First-principles data

With r2SCAN shifted to the HSE06 gap, we obtain for monoclinic Li<sub>3</sub>Nd<sub>2</sub>YSe<sub>6</sub> (lithium neodymium yttrium selenide) (space group C2/m) an index of refraction at 589 nm for light polarized perpendicular to the ab-plane of 2.58, an a-axis refractive index at 589 nm of 2.72 and an index of refraction along b at a wavelength of 589 nm of 2.72.
Calculations on trigonal SrRbSbCl<sub>6</sub> (space group P312) with r2SCAN+rVV10 yield an in-plane (ab) electron effective mass of 1.6 m_e and a m<sub>e</sub>* along c of 1.1 m_e.
Calculations on orthorhombic CrFeB<sub>2</sub> (chromium iron boride) (space group Pmc2<sub>1</sub>) with r²SCAN yield an absorption cross section per particle volume (C<sub>abs</sub>/V) for a small sphere immersed in water, 400 to 700 nm of 14 μm²/μm³ and an absorption cross section per particle volume (C<sub>abs</sub>/V) for a small sphere immersed in water, 700 to 1350 nm of 4.0 μm²/μm³.
With r²SCAN, we obtain for triclinic Pb<sub>2</sub>B<sub>2</sub>O<sub>5</sub> (space group P1) (remark: signs depend on the cell's orientation) a 41 component of the linear electro-optic tensor r of -0.46 pm/V, a 31 component of the linear electro-optic tensor r of -0.44 pm/V, a 33 component of the linear electro-optic tensor r of 0.42 pm/V, a 13 component of the linear electro-optic tensor r of -0.33 pm/V, a 43 component of the linear electro-optic tensor r of 0.30 pm/V and a 12 component of the linear electro-optic tensor r of 0.19 pm/V.
With HSE06, we obtain for In<sub>Sr</sub> in rhombohedral Sr<sub>3</sub>ScRhO<sub>6</sub> (strontium scandium rhodium oxide) (space group R-3c) (1 of 12 replaced) (remark: doubtful: it includes the strain energy of another functional's geometry) an energy of substitution of 5.18 eV.
Calculations on Nb5Ga2Al (space group I4/mcm) with r²SCAN yield an E<sub>f</sub> of -0.36 eV atom⁻¹.
Calculations on Cu<sub>i</sub> in wurtzite beryllium telluride with r2SCAN with HSE06 band edges yield a full width at half maximum of the emission band at 300 K for hole capture at charge 0 of 0.26 eV.
Calculations on CaAuGa4 (space group Cmcm) with r²SCAN yield an Im ε<sub>inter</sub> at ħω = 0.5 eV of 97, an Im ε<sub>inter</sub> at ħω = 0.75 eV of 76, an Im ε<sub>inter</sub> at ħω = 1 eV of 57, an Im ε<sub>inter</sub> at ħω = 1.25 eV of 43, an Im ε<sub>inter</sub> at ħω = 1.5 eV of 43 and an Im ε<sub>inter</sub> at ħω = 2 eV of 28.
With r2SCAN+U, we obtain for triclinic MoCoNi2O6 (space group #2) a theoretical lowest direct bandgap of 1.23 eV.
Calculations on monoclinic ordered PuBr<sub>0.5</sub>Cl<sub>2.5</sub> (space group Pm) with HSE06 yield a theoretical lowest direct bandgap of 3.32 eV.
With r²SCAN, we obtain for triclinic SnAg<sub>2</sub>GeSi<sub>2</sub>P<sub>6</sub> (space group P1) (ordered P1 structure with 43% unlike-atom pairs) a total energy with respect to the P1 configuration with 71% unlike-atom pairs of -2.962 meV/atom.
With r²SCAN, we obtain for TbTiGe (space group P4/nmm) a R at λ = 450 nm of 49 %, a R at λ = 550 nm of 45 %, a R at λ = 633 nm of 47 % and a R at λ = 650 nm of 46 %.
With HSE06 with spin–orbit coupling, we obtain for p-type carriers in tetragonal Th<sub>2</sub>AlH<sub>4</sub> (thorium aluminum hydride) (space group I4/mcm) a peak τ-scaled power factor σS²/τ at 300 K of 0.53 ×10¹⁰ W/(m K² s), a peak τ-scaled power factor σS²/τ at 600 K of 1.4 ×10¹⁰ W/(m K² s) and a peak τ-scaled power factor σS²/τ at 900 K of 1.8 ×10¹⁰ W/(m K² s).
With r2SCAN+U, we obtain for tetragonal Ba<sub>5</sub>Gd<sub>8</sub>Co<sub>4</sub>O<sub>21</sub> (barium gadolinium cobalt oxide) (space group I4/m) a largest atom-resolved magnetic moment of 6.87 μB, a magnetization of 0.00 T and an energetic preference for ferromagnetism over the lowest-lying alternative ordering of -7 meV per magnetic atom.
With r2SCAN+rVV10, we obtain for hexagonal Cs<sub>3</sub>TeSe (space group P-6) an electron density-of-states effective mass of 3.3 m_e, a N<sub>c</sub> at 300 K of 1.5e+20 cm^-3, an energy of the next conduction band above the lowest one of 2.02 eV, a hole mass of 1.8 m_e, a valence band DOS mass of 3.6 m_e and a valence band effective density of states N<sub>v</sub> at 300 K of 1.7e+20 cm^-3.
Calculations on monoclinic Fe<sub>2</sub>Ni<sub>8</sub>Sn intermetallic (space group C2/m) with r2SCAN with spin–orbit coupling yield a magnetization due to electron spin of 0.95 T.
Calculations on tetragonal Cd<sub>3</sub>S<sub>2</sub>Se (space group P-4m2) with r²SCAN yield an E<sub>f</sub> of -0.78 eV atom⁻¹.
With HSE03, we obtain for orthorhombic TiIr<sub>5</sub> intermetallic (space group Cmmm) a lowest optical-branch frequency at the BZ center (negative for an imaginary mode) of 106.3 1/cm.
With HSE06, we obtain for tetragonal WNi<sub>8</sub> intermetallic (space group I4/mmm) an E<sub>f</sub> of 0.14 eV atom⁻¹.
With r²SCAN, we obtain for monoclinic Ta<sub>6</sub>Ru<sub>5</sub>Rh intermetallic (space group C2/m) an average QTAIM atomic volume of Ta of 13.6 Å3, an average QTAIM atomic volume of Ru of 17.9 Å3 and an average QTAIM atomic volume of Rh of 18.2 Å3.
Calculations on Th2Co2Tl (space group Cmmm) with r²SCAN yield an exothermicity of the reaction with Mg(s) of 0.01 eV per Mg atom and a mass of Mg taken up in step 1 relative to initial sample mass of 8.4 %.
Calculations on tetragonal ordered TiIn<sub>0.2</sub>Al<sub>0.8</sub> (space group P4/mmm) with r²SCAN yield an absorption cross section per particle volume (C<sub>abs</sub>/V) for a small sphere immersed in water, 400 to 700 nm of 17 μm²/μm³ and an absorption cross section per particle volume (C<sub>abs</sub>/V) for a small sphere immersed in water, 700 to 1350 nm of 6.9 μm²/μm³.
With r2SCAN+rVV10, we obtain for La7RhBr12 (space group R-3) a mean atomic volume of 34.5 Å³/atom.
With r²SCAN, we obtain for cubic Ca<sub>8</sub>N<sub>4</sub>Se (space group F-43m) a formation energy relative to the convex hull of 82 meV/atom, a cohesive energy of 4.02 eV atom⁻¹ and a volumetric mass density of 2.53 g/cm^3.
Calculations on monoclinic AgTiO<sub>2</sub> (silver titanium oxide) (space group C2/m) with r2SCAN+U yield a volumetric mass density of 6.28 g/cm^3, a decomposition energy ΔE<sub>d</sub> (compound minus competing phases) of 51 meV/atom and a total density of states (TDOS) at E<sub>F</sub> of 0.11 per eV per atom.
With PBEsol, we obtain for tetragonal WNi<sub>4</sub> intermetallic (space group I4/mmm) a lowest optical-branch frequency at the BZ center (negative for an imaginary mode) of 113.9 1/cm.
Calculations on rhombohedral CoCrF<sub>6</sub> (cobalt chromium fluoride) (space group R-3) with PBEsol (remark: not the ground state; without LO-TO splitting) yield a top zone-centre optical mode of 523 1/cm.
With HSE06 with spin–orbit coupling, we obtain for electrons as charge carriers in monoclinic Ag<sub>3</sub>SnP<sub>7</sub> (silver tin phosphide) (space group P2<sub>1</sub>/m) a Seebeck coefficient (1e+18 cm⁻³ doping, 300 K) of -463 μV K⁻¹, a Seebeck coefficient (1e+19 cm⁻³ doping, 300 K) of -271 μV K⁻¹, a Seebeck coefficient (1e+20 cm⁻³ doping, 300 K) of -118 μV K⁻¹ and a Seebeck coefficient (1e+21 cm⁻³ doping, 300 K) of -31 μV K⁻¹.
With r2SCAN+rVV10 with HSE06 band edges, we obtain for Cc Cu<sub>2</sub>SiS<sub>3</sub>(010) deposited on Fm-3m CsH(110) a barrier height for holes going from Cu<sub>2</sub>SiS<sub>3</sub> to CsH of -0.66 eV and a barrier height for electrons going from CsH to Cu<sub>2</sub>SiS<sub>3</sub> of -1.37 eV.
Calculations on monoclinic Li<sub>15</sub>N<sub>8</sub>H<sub>9</sub> (space group Pc) with r²SCAN yield a minimum N–H interatomic distance of 1.02 Å and a minimum Li–N interatomic distance of 1.95 Å.
With r²SCAN, we obtain for tetragonal Ti<sub>5</sub>CuZn<sub>2</sub> intermetallic (space group I4/mmm) an average QTAIM atomic volume of Ti of 13.3 Å3, an average QTAIM atomic volume of Cu of 21.2 Å3 and an average QTAIM atomic volume of Zn of 18.4 Å3.
With HSE06, we obtain for Sn<sub>In</sub> in triclinic In<sub>4</sub>Sn<sub>3</sub>O<sub>12</sub> (indium tin oxide) (space group P1) (Wyck. 1a, frac. coords. 0.53 0.29 0.18) (remark: further charges may be stable) a transition level ε(+/0) measured from the VBM of 2.75 eV and a transition level ε(+/0) measured down from the CBM of 0.00 eV.